Computed values

## hexagonal Au6InSn (P-6m2, no. 187)
MACE-MPA-0 (machine-learned potential) results
elastic constant C44: 7.33 GPa
Poisson's ratio (Hill average): 0.452
longitudinal speed of sound in a polycrystal: 2.660 km/s
transverse speed of sound in a polycrystal: 0.787 km/s
elastic Debye temperature: 99.36 K

## InGa3Te3Se (P3m1)
PET-OMat-S+D3(BJ) (machine-learned potential) results
elastic constant C44: 10.35 GPa
Poisson's ratio (Hill average): 0.254

## Ta3W2Nb (P4/mmm)
PET-OMat-S (machine-learned potential) results
elastic constant C44: 41.25 GPa
Poisson's ratio (Hill average): 0.395
longitudinal speed of sound in a polycrystal: 4.157 km/s
transverse speed of sound in a polycrystal: 1.734 km/s
elastic Debye temperature: 225.1 K

## tetragonal Na5F4Br (I4/m, no. 87)
PET-MAD-S 1.6 (machine-learned potential) results
elastic constant C44: 13.05 GPa
highest zone-centre vibration of the computed cell: 365.1 cm⁻¹
Poisson's ratio (Hill average): 0.273
longitudinal speed of sound in a polycrystal: 4.699 km/s
transverse speed of sound in a polycrystal: 2.626 km/s
elastic Debye temperature: 350.9 K